Computed values

Q: What does r²SCAN give for Ta3Nb2In in C2/m?
A: The average Bader volume of Ta is 18.5 Å³, the average Bader volume of Nb is 17.7 Å³ and the average Bader volume of In is 20.6 Å³.

Task: estimate the r²SCAN result for La2Pt3Au4 in Fmmm.
Answer: average Bader volume of La 19.4 Å³, average Bader volume of Pt 19.0 Å³ and average Bader volume of Au 21.2 Å³

Q: What does r²SCAN+rVV10 give for Fr2PbBi2 in C2/m?
A: The average Bader volume of Fr is 45.3 Å³, the average Bader volume of Pb is 38.1 Å³ and the average Bader volume of Bi is 48.0 Å³.

Q: What does r²SCAN give for Mo2Ni6Ir in Fmmm?
A: The average Bader volume of Mo is 12.7 Å³, the average Bader volume of Ni is 11.1 Å³ and the average Bader volume of Ir is 16.3 Å³.

Task: estimate the r²SCAN result for Tc2O3F3 in R-3.
Answer: average Bader volume of Tc 10.4 Å³, average Bader volume of O 14.2 Å³ and average Bader volume of F 14.0 Å³

Q: What does r²SCAN give for YTiCo11 in Imm2?
A: The average Bader volume of Y is 13.9 Å³, the average Bader volume of Ti is 9.6 Å³ and the average Bader volume of Co is 12.5 Å³.

Q: What does r²SCAN give for Mg3MnIr2 in Fd-3m?
A: The average Bader volume of Mg is 7.1 Å³, the average Bader volume of Mn is 11.4 Å³ and the average Bader volume of Ir is 34.5 Å³.

Task: estimate the r²SCAN+rVV10 result for YbPb2P2 in R-3m.
Answer: average Bader volume of Yb 16.1 Å³, average Bader volume of Pb 30.5 Å³ and average Bader volume of P 27.2 Å³

Task: estimate the r²SCAN result for Zr8Co2Zn in C2/m.
Answer: average Bader volume of Zr 18.9 Å³, average Bader volume of Co 22.7 Å³ and average Bader volume of Zn 24.9 Å³

Task: estimate the r²SCAN+rVV10 result for C22H36CoN6O12 in P-1.
Answer: average Bader volume of N 12.2 Å³, average Bader volume of H 5.3 Å³, average Bader volume of Co 9.7 Å³, average Bader volume of C 7.5 Å³ and average Bader volume of O 16.9 Å³

Task: estimate the r²SCAN+rVV10 result for C22H16Cd2N6O8 in P-1.
Answer: average Bader volume of Cd 15.2 Å³, average Bader volume of C 8.5 Å³, average Bader volume of O 15.7 Å³, average Bader volume of N 14.0 Å³ and average Bader volume of H 6.2 Å³

Task: estimate the r²SCAN result for LaCo2Ga9 in P6/mmm.
Answer: average Bader volume of La 24.7 Å³, average Bader volume of Co 13.2 Å³ and average Bader volume of Ga 16.8 Å³

Q: What does r²SCAN give for Y3PdAu2In3 in P-62m?
A: The average Bader volume of Y is 15.9 Å³, the average Bader volume of Pd is 22.8 Å³, the average Bader volume of Au is 30.0 Å³ and the average Bader volume of In is 23.6 Å³.

Q: What does r²SCAN+rVV10 give for LaSn2Sb in P4/mmm?
A: The average Bader volume of La is 22.6 Å³, the average Bader volume of Sn is 28.2 Å³ and the average Bader volume of Sb is 31.1 Å³.

Task: estimate the r²SCAN+U result for La2NiScO6 in P2_1/c.
Answer: average Bader volume of La 17.7 Å³, average Bader volume of Ni 7.5 Å³, average Bader volume of Sc 7.9 Å³ and average Bader volume of O 12.2 Å³

Q: What does r²SCAN give for Y2RhGe3 in Pmm2?
A: The average Bader volume of Y is 15.8 Å³, the average Bader volume of Rh is 23.6 Å³ and the average Bader volume of Ge is 22.6 Å³.

Q: What does r²SCAN give for ScHfRuZn in P4mm?
A: The average Bader volume of Sc is 11.1 Å³, the average Bader volume of Hf is 14.3 Å³, the average Bader volume of Ru is 23.7 Å³ and the average Bader volume of Zn is 20.9 Å³.

Q: What does r²SCAN give for LaRu2AlC in Cmcm?
A: The average Bader volume of La is 20.0 Å³, the average Bader volume of Ru is 21.8 Å³, the average Bader volume of Al is 8.1 Å³ and the average Bader volume of C is 12.1 Å³.

Q: What does r²SCAN+U give for KFeGaF6 in C2/c?
A: The average Bader volume of K is 20.6 Å³, the average Bader volume of Fe is 10.1 Å³, the average Bader volume of Ga is 6.5 Å³ and the average Bader volume of F is 15.9 Å³.

Q: What does r²SCAN+rVV10 give for FrIBr2 in R-3m?
A: The average Bader volume of Fr is 42.2 Å³, the average Bader volume of I is 41.6 Å³ and the average Bader volume of Br is 37.2 Å³.

Task: estimate the r²SCAN result for LaCoNiAs2 in P4/nmm.
Answer: average Bader volume of La 20.2 Å³, average Bader volume of Co 13.3 Å³, average Bader volume of Ni 13.1 Å³ and average Bader volume of As 19.1 Å³

Task: estimate the r²SCAN result for PdCuSb2 in P-3m1.
Answer: average Bader volume of Pd 18.5 Å³, average Bader volume of Cu 13.5 Å³ and average Bader volume of Sb 24.1 Å³

Task: estimate the r²SCAN result for Dy2Pd2In in P4/mbm.
Answer: average Bader volume of Dy 16.7 Å³, average Bader volume of Pd 24.0 Å³ and average Bader volume of In 27.1 Å³

Task: estimate the r²SCAN result for Zr2Cu5Zn12 in R-3m.
Answer: average Bader volume of Zr 16.3 Å³, average Bader volume of Cu 13.0 Å³ and average Bader volume of Zn 14.1 Å³

Q: What does r²SCAN give for Pd4Ag3Au in I4/mmm?
A: The average Bader volume of Pd is 16.1 Å³, the average Bader volume of Ag is 15.3 Å³ and the average Bader volume of Au is 17.9 Å³.

Q: What does r²SCAN give for LiSc2MgHg4 in R-3m?
A: The average Bader volume of Li is 3.7 Å³, the average Bader volume of Sc is 12.0 Å³, the average Bader volume of Mg is 6.5 Å³ and the average Bader volume of Hg is 31.5 Å³.

Task: estimate the r²SCAN+U result for BaCrP2O7 in P-1.
Answer: average Bader volume of Ba 23.7 Å³, average Bader volume of Cr 11.6 Å³, average Bader volume of P 2.8 Å³ and average Bader volume of O 14.9 Å³

Q: What does r²SCAN+U give for Li4MnSiO6 in C2?
A: The average Bader volume of Li is 2.8 Å³, the average Bader volume of Mn is 6.5 Å³, the average Bader volume of Si is 2.5 Å³ and the average Bader volume of O is 12.4 Å³.

Task: estimate the r²SCAN result for SrAgAl in Pnma.
Answer: average Bader volume of Sr 20.1 Å³, average Bader volume of Ag 31.8 Å³ and average Bader volume of Al 22.1 Å³

Q: What does r²SCAN give for BaCaAl4O8 in Imm2?
A: The average Bader volume of Ba is 24.3 Å³, the average Bader volume of Ca is 12.1 Å³, the average Bader volume of Al is 3.5 Å³ and the average Bader volume of O is 16.7 Å³.

Task: estimate the r²SCAN result for Cs2Hg5 in C2/m.
Answer: average Bader volume of Cs 38.9 Å³ and average Bader volume of Hg 36.2 Å³

Task: estimate the r²SCAN+U result for Ag2Ni(BO3)2 in C2/m.
Answer: average Bader volume of Ag 16.1 Å³, average Bader volume of Ni 8.3 Å³, average Bader volume of B 1.5 Å³ and average Bader volume of O 12.3 Å³